Formula	Space group	Functional	Result
CoAu<sub>4</sub>Mg<sub>3</sub>	I4/mmm	r2SCAN meta-GGA	net moment 0.2 μB/atom
ErZnAsO	P4/nmm	r2SCAN+SOC	undoped conductivity over relaxation time (a, 900 K) 0.0030 ×10¹⁸ per Ω m s; undoped conductivity over relaxation time (c, 900 K) 0.00072 ×10¹⁸ per Ω m s